Simulation summary

When Y5CuIn4 [P4/mmm] is calculated with DFT-r2SCAN, the elastic stiffness constant C11 is 86.7 GPa, the elastic stiffness constant C12 is 49.2 GPa, the elastic stiffness constant C13 is 55.1 GPa, the elastic stiffness constant C33 is 87.5 GPa, the elastic stiffness constant C44 is 48.0 GPa and the elastic stiffness constant C66 is 43.4 GPa.
When Ba6Br2FN3 [C2/m, no. 12] is calculated with DFT-r2SCAN, the crystal density is 5.22 g/cc, the energy above the convex hull of competing phases is 51 meV atom⁻¹ and the E_coh per atom is 4.08 eV/atom.
When ZrTeS2 [P21/m] is calculated with r2SCAN+rVV10 (remark: may be too low, without LO-TO splitting), the phonon cutoff frequency is 386 cm⁻¹.
When InSc2Sn3 [I4_1/amd, no. 141] is calculated with DFT-r2SCAN, the hyperbolic bandwidth is 0.00 eV and the mean interband ε″ (800–2500 nm) is 49.
We ran r2SCAN+rVV10 on Bi2SiO5 (100) [Cmc2_1]/MoO3 (100) [Pnma] and found that its work of separation (WoS) is 0.38 J/m² and its shortest interatomic distance across the interface is 2.71 angstrom.
We ran DFT-r2SCAN on Ga2MnZr [P4/mmm, no. 123] and found that its magnetic moment per atom is 0.00 μB per atom.
When Ca (111) [Fm-3m]/PtSe2 (0001) [P-3m1] is calculated with r2SCAN+rVV10, the work of separation (WoS) is 1.92 J/m², the shortest interatomic distance across the interface is 2.83 angstrom and the V_CPD is -1.77 eV.
When C8H10CuN6S2 [P-1, no. 2] is calculated with r2SCAN+rVV10, the E(VB) − E(VB−1) in the spin channel of the valence-band maximum is 0.04 eV.
When CuHfInRh [F-43m, no. 216] is calculated with DFT-r2SCAN (remark: metallic, and in good metals electrons carry most of the heat), the electronic thermal conductivity from the Wiedemann–Franz law at 300 K is 19 W/(m·K), the bulk-to-shear modulus ratio is 3.39, the P-wave velocity VP is 4.40 km s⁻¹, the shear wave velocity is 2.03 km s⁻¹, the average sound velocity is 2.28 km s⁻¹, the θ_Debye is 267 K and the minimum phonon thermal conductivity is 0.73 W/(m·K).
We ran r2SCAN+U on CoMn2O6Ti [R3, no. 146] and found that its bulk-to-shear modulus ratio is 2.52, its P-wave velocity VP is 7.54 km s⁻¹, its shear wave velocity is 3.84 km s⁻¹, its average sound velocity is 4.30 km s⁻¹, its θ_Debye is 588 K and its minimum phonon thermal conductivity is 1.8 W/(m·K).
When Ba3N8O6P6 [P-3, no. 147] (evaluated at temperature T = 600 K) is calculated with DFT-r2SCAN, the median free path of the heat carriers is 6.1 nm, the median vg of heat-carrying phonons is 2.6 km s⁻¹ and the median τph (heat carriers) is 3.7 ps.
We ran DFT-r2SCAN on NpIr2 [Fd-3m] and found that its DOS at EF is 1.17 per eV per atom.
We ran DFT-r2SCAN on Ag3Sc6Zn [P2_1/m, no. 11] and found that its principal EFG component Vzz at the Zn site is 2.61 ×10²¹ V/m², its electric field gradient asymmetry η at the zinc nucleus is 0.55, its absolute value of the nuclear quadrupole coupling constant of zinc is 7.71 MHz and its highest pure quadrupole resonance frequency of zinc is 2.20 MHz.
We ran DFT-r2SCAN on RhSr [P6_3/mmc, no. 194] and found that its incompressibility is 59 GPa.
When MgO3Zn2 [P-3m1, no. 164] is calculated with LAK (remark: doubtful: it includes the strain energy of another functional's geometry), the energy per atom referenced to the Imm2 structure is 71.41 meV atom⁻¹.
We ran DFT-r2SCAN on a (001) slab of BaGe2O5 [Cmce, no. 64] and found that its E_surf is 0.36 J/m².
When NiSc5Zn4 [P4/mmm, no. 123] is calculated with DFT-r2SCAN, the reflectance at 450 nm is 44 %, the reflectance at 550 nm is 44 %, the reflectance at 633 nm is 45 % and the reflectance at 650 nm is 46 %.
We ran r2SCAN+rVV10 on GePb4Te5 [I4, no. 79] and found that its ab-plane effective electron mass is 0.23 mₑ and its electron m* (∥ c) is 0.39 mₑ.
We ran r2SCAN+U on C6Ca3F2MnNa6O18 [P1, no. 1] and found that its V/N is 12.0 Å^3/atom.
We ran r2SCAN+rVV10 on HO3PSn [Cc, no. 9] and found that its Sn-projected ⟨ωph⟩ is 119 cm⁻¹, its H-projected ⟨ωph⟩ is 1434 cm⁻¹, its P-projected ⟨ωph⟩ is 580 cm⁻¹ and its O-projected ⟨ωph⟩ is 475 cm⁻¹.
We ran DFT-HSE06 on a missing H atom (v_H) in B12CaH12 [C2/c, no. 15] (Wyckoff position 8f (0.23, 0.46, 0.4)) (remark: further charges may be stable) and found that its transition level ε(+1/0) measured from the VBM is 2.64 eV, its donor ionization energy (+1/0) is 3.74 eV, its acceptor ionization energy (0/−1) is 4.93 eV and its transition level ε(0/−1) measured down from the CBM is 1.45 eV.
We ran r2SCAN+DMFT at 600 K on Mo3O10Sr4 [I4/mmm, no. 139] and found that its magnetic-ion contribution to the states at the poorer edge of the DMFT gap (0 if there is no gap or a wide band sets it) is 0.00 %.
We ran r2SCAN shifted to the HSE06 gap on Li2AgNp3S8 [R3m] and found that its calculated absorption onset relative to the band gap is 0.20 eV, its direct absorption edge (α = 10 μm⁻¹) is 1.47 eV, its direct absorption coefficient at 589 nm is 12 per μm and its limiting efficiency of a 0.5-micrometre-thick solar cell based on the direct absorption spectrum is 26.0 %.
We ran HSE06+SOC on p-type carriers in NaPSn [P6_3mc, no. 186] and found that its peak thermoelectric power factor per relaxation time at 300 K is 18 ×10¹⁰ W/(m K² s), its peak thermoelectric power factor per relaxation time at 600 K is 35 ×10¹⁰ W/(m K² s) and its peak thermoelectric power factor per relaxation time at 900 K is 51 ×10¹⁰ W/(m K² s).